DFT results

Within r²SCAN+U, LaTi(PO4)2 in C2 (at 600 K) is found to have a κ$_L$ of 1.7 W/(m·K), an isotope-pure lattice thermal conductivity (LTC) of 1.7 W/(m·K), a phonon thermal conductivity κ$_{ph}$ in grains of size 100 nm of 1.6 W/(m·K), a lattice heat diffusivity of 0.62 mm²/s, a constant-volume volumetric heat capacity ρc_v of 2.79 MJ/(m³ K) and a mode-heat-capacity-weighted average anharmonic linewidth as a percentage of frequency of 5.4.
Within r²SCAN+rVV10, BaS3 in P21212 (at 300 K) is found to have a phononic part of the thermal conductivity for heat flow along the crystallographic a axis of 0.99 W/(m·K), a κ$_{ph}$ ∥ b of 0.95 W/(m·K) and a lattice thermal conductivity along [001] of 0.98 W/(m·K).
Within r²SCAN+U, CaMnFeF6 in P42nm (at 300 K) is found to have a κ$_L$ of 3.6 W/(m·K), an isotope-pure lattice thermal conductivity (LTC) of 3.6 W/(m·K), a phonon thermal conductivity κ$_{ph}$ in grains of size 100 nm of 3.1 W/(m·K), a lattice heat diffusivity of 1.3 mm²/s, a constant-volume volumetric heat capacity ρc_v of 2.65 MJ/(m³ K) and a mode-heat-capacity-weighted average anharmonic linewidth as a percentage of frequency of 4.5.
Within r²SCAN, LiRaYS3 in Cmcm (at 600 K) is found to have a κ$_L$ of 1.4 W/(m·K), an isotope-pure lattice thermal conductivity (LTC) of 1.4 W/(m·K), a phonon thermal conductivity κ$_{ph}$ in grains of size 100 nm of 1.1 W/(m·K), a lattice heat diffusivity of 0.84 mm²/s, a constant-volume volumetric heat capacity ρc_v of 1.64 MJ/(m³ K) and a mode-heat-capacity-weighted average anharmonic linewidth as a percentage of frequency of 4.3.
Within r²SCAN, RbZn(HSeO3)2Cl in P2/c (at 300 K) is found to have a κ$_L$ of 1.2 W/(m·K), an isotope-pure lattice thermal conductivity (LTC) of 1.2 W/(m·K), a phonon thermal conductivity κ$_{ph}$ in grains of size 100 nm of 1.0 W/(m·K), a lattice heat diffusivity of 0.65 mm²/s and a constant-volume volumetric heat capacity ρc_v of 1.85 MJ/(m³ K).
TlDySe$_2$ in R$\bar{3}$m (at 600 kelvin) was studied in r²SCAN+rVV10, where its phononic part of the thermal conductivity for heat flow along the crystallographic a axis equals 0.80 W/(m·K), its κ$_{ph}$ ∥ b equals 0.80 W/(m·K) and its lattice thermal conductivity along [001] equals 0.61 W/(m·K).
Rb2CuV2O4(PO4)2 in P21/c (at 300 K) was studied in r²SCAN, where its κ$_L$ equals 0.91 W/(m·K), its isotope-pure lattice thermal conductivity (LTC) equals 0.91 W/(m·K), its phonon thermal conductivity κ$_{ph}$ in grains of size 100 nm equals 0.85 W/(m·K), its lattice heat diffusivity equals 0.44 mm²/s and its constant-volume volumetric heat capacity ρc_v equals 2.04 MJ/(m³ K).
SrRuVO$_6$ in P3 (at 600 kelvin) was studied in r²SCAN, where its κ$_L$ equals 2.4 W/(m·K), its isotope-pure lattice thermal conductivity (LTC) equals 2.4 W/(m·K), its phonon thermal conductivity κ$_{ph}$ in grains of size 100 nm equals 2.1 W/(m·K), its lattice heat diffusivity equals 0.85 mm²/s, its constant-volume volumetric heat capacity ρc_v equals 2.86 MJ/(m³ K) and its mode-heat-capacity-weighted average anharmonic linewidth as a percentage of frequency equals 6.2.
Within r²SCAN, MgTaNbO$_6$ in P2$_1$2$_1$2 (at 300 kelvin) is found to have a phononic part of the thermal conductivity for heat flow along the crystallographic a axis of 7.4 W/(m·K), a κ$_{ph}$ ∥ b of 4.8 W/(m·K) and a lattice thermal conductivity along [001] of 5.2 W/(m·K).
Within r²SCAN+rVV10, Ca5Bi3F in I4/mcm (at 300 K) is found to have a phononic part of the thermal conductivity for heat flow along the crystallographic a axis of 1.0 W/(m·K), a κ$_{ph}$ ∥ b of 1.0 W/(m·K) and a lattice thermal conductivity along [001] of 1.1 W/(m·K).
Within r²SCAN, Zr(AsO$_4$)F in C2/m (at 300 kelvin) is found to have a κ$_L$ of 4.7 W/(m·K), an isotope-pure lattice thermal conductivity (LTC) of 4.7 W/(m·K), a phonon thermal conductivity κ$_{ph}$ in grains of size 100 nm of 3.6 W/(m·K), a lattice heat diffusivity of 2.0 mm²/s, a constant-volume volumetric heat capacity ρc_v of 2.35 MJ/(m³ K) and a mode-heat-capacity-weighted average anharmonic linewidth as a percentage of frequency of 2.8.
CaCr$_2$Se$_4$ in P2/m (at 600 kelvin) was studied in r²SCAN, where its κ$_L$ equals 3.3 W/(m·K), its isotope-pure lattice thermal conductivity (LTC) equals 3.4 W/(m·K), its phonon thermal conductivity κ$_{ph}$ in grains of size 100 nm equals 2.8 W/(m·K), its lattice heat diffusivity equals 1.9 mm²/s, its constant-volume volumetric heat capacity ρc_v equals 1.78 MJ/(m³ K) and its mode-heat-capacity-weighted average anharmonic linewidth as a percentage of frequency equals 2.3.
Within r²SCAN, Ba3MgGe2 in Ibam (at 300 K) is found to have a phononic part of the thermal conductivity for heat flow along the crystallographic a axis of 1.2 W/(m·K), a κ$_{ph}$ ∥ b of 1.1 W/(m·K) and a lattice thermal conductivity along [001] of 1.2 W/(m·K).
Within r²SCAN+U, ZnMnCr2O6 in R3 (at 600 K) is found to have a phononic part of the thermal conductivity for heat flow along the crystallographic a axis of 6.1 W/(m·K), a κ$_{ph}$ ∥ b of 6.1 W/(m·K) and a lattice thermal conductivity along [001] of 5.5 W/(m·K).
6H-Ba$_3$FeRu$_2$O$_9$ (at 300 kelvin) was studied in r²SCAN+U (remark: metallic, and in good metals electrons carry most of the heat; the lattice part leaves out scattering by electrons, so may be too high), where its κ$_L$ equals 3.7 W/(m·K), its isotope-pure lattice thermal conductivity (LTC) equals 3.7 W/(m·K), its phonon thermal conductivity κ$_{ph}$ in grains of size 100 nm equals 2.8 W/(m·K), its lattice heat diffusivity equals 1.4 mm²/s, its constant-volume volumetric heat capacity ρc_v equals 2.54 MJ/(m³ K) and its mode-heat-capacity-weighted average anharmonic linewidth as a percentage of frequency equals 2.0.
Within r²SCAN+rVV10, W$_3$MoTe$_2$Se$_6$ in P$\bar{6}$m2 (at 300 kelvin) is found to have a κ$_L$ of 29 W/(m·K), an isotope-pure lattice thermal conductivity (LTC) of 31 W/(m·K), a phonon thermal conductivity κ$_{ph}$ in grains of size 100 nm of 13 W/(m·K), a lattice heat diffusivity of 17 mm²/s, a constant-volume volumetric heat capacity ρc_v of 1.77 MJ/(m³ K) and a mode-heat-capacity-weighted average anharmonic linewidth as a percentage of frequency of 0.27.